Computed values

1. Cu2HgSnSe2S2 in Fmm2: HSE06 with spin–orbit coupling undoped Seebeck coefficient (a, 300 K) -605 μV/K, undoped Seebeck coefficient (a, 600 K) -284 μV/K, undoped Seebeck coefficient (a, 900 K) -175 μV/K, undoped Seebeck coefficient (b, 300 K) -788 μV/K, undoped Seebeck coefficient (b, 600 K) -365 μV/K, undoped Seebeck coefficient (b, 900 K) -226 μV/K
2. CuInTeS in Cc: r2SCAN with spin–orbit coupling (remark: The undoped crystal's own electrons and holes change the coefficient by 10 μV/K or more up to 10¹⁸ per cm³ at 600 K and up to 10¹⁹ at 900 K, and the second set's often at heavier doping and lower temperature too. Those values, of which some even have their sign reversed, hang on the gap, and on giving electrons and holes the same relaxation time. r2SCAN usually makes a gap too narrow. HSE06 gives these bands a gap of 1.00 eV) undoped Seebeck coefficient (third, 300 K) -572 μV/K, undoped Seebeck coefficient (third, 600 K) -275 μV/K, undoped Seebeck coefficient (third, 900 K) -173 μV/K
3. Zr6O11 in Pmm2: HSE06 with spin–orbit coupling undoped Seebeck coefficient (600 K) 50 μV/K, undoped Seebeck coefficient (900 K) 24 μV/K
4. GeSi2As3 in C2/m: r2SCAN with spin–orbit coupling (remark: The undoped crystal's own electrons and holes change the coefficient by 10 μV/K or more up to 10¹⁸ per cm³ at 900 K, and the second set's often at heavier doping and lower temperature too. Those values hang on the gap, and on giving electrons and holes the same relaxation time. r2SCAN usually makes a gap too narrow. HSE06 gives these bands a gap of 1.24 eV) undoped Seebeck coefficient (600 K) -145 μV/K, undoped Seebeck coefficient (900 K) -101 μV/K
5. Ag4SnP10 in R3m: HSE06 with spin–orbit coupling undoped Seebeck coefficient (300 K) -28 μV/K, undoped Seebeck coefficient (600 K) -31 μV/K, undoped Seebeck coefficient (900 K) -34 μV/K
6. AlGeTe3 in P-31m: r2SCAN with spin–orbit coupling (remark: The undoped crystal's own electrons and holes change the coefficient by 10 μV/K or more up to 10¹⁸ per cm³ at 900 K, and the second set's often at heavier doping and lower temperature too. Those values hang on the gap, and on giving electrons and holes the same relaxation time. r2SCAN usually makes a gap too narrow. HSE06 gives these bands a gap of 1.39 eV) undoped Seebeck coefficient (600 K) -75 μV/K, undoped Seebeck coefficient (900 K) -161 μV/K
7. Ca3Rh8B6 in Fmmm: r2SCAN with spin–orbit coupling (remark: The undoped crystal's own electrons and holes change the coefficient by 10 μV/K or more up to 10²¹ per cm³ at 300 K, up to 10²¹ at 600 K and up to 10²¹ at 900 K, and the second set's often at heavier doping and lower temperature too. Those values, of which some even have their sign reversed, hang on the overlap, and on giving electrons and holes the same relaxation time. r2SCAN can close a real gap) undoped Seebeck coefficient (300 K) 0 μV/K, undoped Seebeck coefficient (600 K) -1 μV/K, undoped Seebeck coefficient (900 K) -1 μV/K
8. Rb2Te5 in C2/m: HSE06 with spin–orbit coupling undoped Seebeck coefficient (best conducting, 600 K) -687 μV/K, undoped Seebeck coefficient (best conducting, 900 K) -493 μV/K, undoped Seebeck coefficient (second, 600 K) 688 μV/K, undoped Seebeck coefficient (second, 900 K) 513 μV/K, undoped Seebeck coefficient (third, 600 K) 397 μV/K, undoped Seebeck coefficient (third, 900 K) 304 μV/K
9. PtS-type PtO: r2SCAN with spin–orbit coupling (remark: The undoped crystal's own electrons and holes change the coefficient by 10 μV/K or more up to 10²⁰ per cm³ at 300 K, up to 10²¹ at 600 K and up to 10²¹ at 900 K, and the second set's often at heavier doping and lower temperature too. Those values hang on the overlap, and on giving electrons and holes the same relaxation time. r2SCAN can close a real gap) undoped Seebeck coefficient (300 K) 19 μV/K, undoped Seebeck coefficient (600 K) 49 μV/K, undoped Seebeck coefficient (900 K) 54 μV/K
10. PrCd3P3 in P63/mmc: r2SCAN with spin–orbit coupling (remark: The undoped crystal's own electrons and holes change the coefficient by 10 μV/K or more up to 10¹⁸ per cm³ at 600 K and up to 10¹⁹ at 900 K, and the second set's often at heavier doping and lower temperature too. Those values hang on the gap, and on giving electrons and holes the same relaxation time. r2SCAN usually makes a gap too narrow. In the DFT code and without spin-orbit coupling, HSE06 gives these bands a gap of 0.98 eV) undoped Seebeck coefficient (a, 300 K) 66 μV/K, undoped Seebeck coefficient (a, 600 K) 6 μV/K, undoped Seebeck coefficient (a, 900 K) -8 μV/K
11. 1T-ZrS2: HSE06 with spin–orbit coupling undoped Seebeck coefficient (a, 900 K) -582 μV/K, undoped Seebeck coefficient (c, 900 K) 880 μV/K
12. SrZrN2 in R-3m: r2SCAN with spin–orbit coupling (remark: The undoped crystal's own electrons and holes change the coefficient by 10 μV/K or more up to 10¹⁸ per cm³ at 600 K and up to 10¹⁹ at 900 K, and the second set's often at heavier doping and lower temperature too. Those values, of which some even have their sign reversed, hang on the gap, and on giving electrons and holes the same relaxation time. r2SCAN usually makes a gap too narrow. HSE06 gives these bands a gap of 1.15 eV) undoped Seebeck coefficient (300 K) -401 μV/K, undoped Seebeck coefficient (600 K) -244 μV/K, undoped Seebeck coefficient (900 K) -192 μV/K
13. TiRuGe in Ima2: r2SCAN with spin–orbit coupling (remark: The undoped crystal's own electrons and holes change the coefficient by 10 μV/K or more up to 10²¹ per cm³ at 300 K, up to 10²¹ at 600 K and up to 10²¹ at 900 K, and the second set's often at heavier doping and lower temperature too. Those values, of which some even have their sign reversed, hang on the overlap, and on giving electrons and holes the same relaxation time. HSE06 gives these bands no gap) undoped Seebeck coefficient (a, 300 K) -5 μV/K, undoped Seebeck coefficient (a, 600 K) -12 μV/K, undoped Seebeck coefficient (a, 900 K) -18 μV/K, undoped Seebeck coefficient (b, 300 K) -2 μV/K, undoped Seebeck coefficient (b, 600 K) -1 μV/K, undoped Seebeck coefficient (b, 900 K) -2 μV/K
14. zincite (ZnO): r2SCAN with spin–orbit coupling (remark: The undoped crystal's own electrons and holes change the coefficient by 10 μV/K or more up to 10¹⁸ per cm³ at 900 K, and the second set's often at heavier doping and lower temperature too. Those values hang on the gap, and on giving electrons and holes the same relaxation time. r2SCAN usually makes a gap too narrow. HSE06 gives these bands a gap of 2.52 eV) undoped Seebeck coefficient (a, 900 K) -532 μV/K, undoped Seebeck coefficient (c, 900 K) -569 μV/K
15. NbGa3 in I4/mmm: r2SCAN with spin–orbit coupling (remark: The undoped crystal's own electrons and holes change the coefficient by 10 μV/K or more up to 10²¹ per cm³ at 300 K, up to 10²¹ at 600 K and up to 10²¹ at 900 K, and the second set's often at heavier doping and lower temperature too. Those values, of which some even have their sign reversed, hang on the overlap, and on giving electrons and holes the same relaxation time. HSE06 gives these bands no gap) undoped Seebeck coefficient (a, 300 K) 5 μV/K, undoped Seebeck coefficient (a, 600 K) 16 μV/K, undoped Seebeck coefficient (a, 900 K) 22 μV/K, undoped Seebeck coefficient (c, 300 K) -21 μV/K, undoped Seebeck coefficient (c, 600 K) -21 μV/K, undoped Seebeck coefficient (c, 900 K) -19 μV/K
16. CuInSiTe4 in I-4: r2SCAN with spin–orbit coupling (remark: The undoped crystal's own electrons and holes change the coefficient by 10 μV/K or more up to 10¹⁸ per cm³ at 900 K, and the second set's often at heavier doping and lower temperature too. Those values hang on the gap, and on giving electrons and holes the same relaxation time. r2SCAN usually makes a gap too narrow. HSE06 gives these bands a gap of 1.51 eV) undoped Seebeck coefficient (600 K) -97 μV/K, undoped Seebeck coefficient (900 K) -123 μV/K
17. ordered Bi2Te1.5Se1.5 in Cm: HSE06 with spin–orbit coupling undoped Seebeck coefficient (best conducting, 300 K) -39 μV/K, undoped Seebeck coefficient (best conducting, 600 K) -37 μV/K, undoped Seebeck coefficient (best conducting, 900 K) -44 μV/K, undoped Seebeck coefficient (second, 300 K) -69 μV/K, undoped Seebeck coefficient (second, 600 K) -63 μV/K, undoped Seebeck coefficient (second, 900 K) -67 μV/K
18. Ba3Cd2Sb4 in C2/m: r2SCAN with spin–orbit coupling (remark: The undoped crystal's own electrons and holes change the coefficient by 10 μV/K or more up to 10²⁰ per cm³ at 300 K, up to 10²⁰ at 600 K and up to 10²¹ at 900 K, and the second set's often at heavier doping and lower temperature too. Those values, of which some even have their sign reversed, hang on the overlap, and on giving electrons and holes the same relaxation time. r2SCAN can close a real gap. HSE06 gives these bands no gap) undoped Seebeck coefficient (third, 300 K) 59 μV/K, undoped Seebeck coefficient (third, 600 K) 98 μV/K, undoped Seebeck coefficient (third, 900 K) 133 μV/K
19. CuZn2GaTe4 in I-42m: HSE06 with spin–orbit coupling undoped Seebeck coefficient (a, 900 K) -232 μV/K, undoped Seebeck coefficient (c, 900 K) -29 μV/K
20. Na2Cu4S3 in C2/m: HSE06 with spin–orbit coupling undoped Seebeck coefficient (best conducting, 600 K) 565 μV/K, undoped Seebeck coefficient (best conducting, 900 K) 453 μV/K, undoped Seebeck coefficient (second, 600 K) -562 μV/K, undoped Seebeck coefficient (second, 900 K) -424 μV/K, undoped Seebeck coefficient (third, 600 K) -562 μV/K, undoped Seebeck coefficient (third, 900 K) -401 μV/K
21. KPd2O3 in R-3m: HSE06 with spin–orbit coupling undoped Seebeck coefficient (a, 900 K) 234 μV/K, undoped Seebeck coefficient (c, 900 K) -812 μV/K
22. Te2Se in R3m: HSE06 with spin–orbit coupling undoped Seebeck coefficient (a, 300 K) -202 μV/K, undoped Seebeck coefficient (a, 600 K) -92 μV/K, undoped Seebeck coefficient (a, 900 K) -73 μV/K, undoped Seebeck coefficient (c, 300 K) 72 μV/K, undoped Seebeck coefficient (c, 600 K) 138 μV/K, undoped Seebeck coefficient (c, 900 K) 125 μV/K
23. CdZn2Se3 in Cc: r2SCAN with spin–orbit coupling undoped Seebeck coefficient (900 K) -573 μV/K
24. orthorhombic PdS2: HSE06 with spin–orbit coupling undoped Seebeck coefficient (a, 600 K) -490 μV/K, undoped Seebeck coefficient (a, 900 K) -341 μV/K, undoped Seebeck coefficient (b, 600 K) -582 μV/K, undoped Seebeck coefficient (b, 900 K) -405 μV/K, undoped Seebeck coefficient (c, 600 K) 693 μV/K, undoped Seebeck coefficient (c, 900 K) 531 μV/K